Computed values

Crystal & Symmetry & Method & Unit cell volume (6 atoms) [Å³] & Volume per atom [Å³] \\
\hline
ZnRu$_{3}$V$_{2}$ & No. 123 & r²SCAN & 80.16 & 13.36 \\